Computed values

Ti2CdSrO6 (C2/c, no. 15)
functional: r²SCAN shifted to the HSE06 gap
refractive index at long wavelengths: 1.92
electronic permittivity: 3.68
refractive index at 589 nm: 1.96
birefringence at long wavelengths: 0.055
birefringence at 589 nm: 0.059
Abbe number: 29

HgTl2SiSe4 (I-42m, no. 121)
functional: r²SCAN+rVV10 shifted to the HSE06 gap
refractive index at long wavelengths: 2.97
electronic permittivity: 8.82
refractive index at 589 nm: 3.69
birefringence at long wavelengths: 0.158
birefringence at 589 nm: 0.109
onset of direct absorption at 1 per μm: 1.96 eV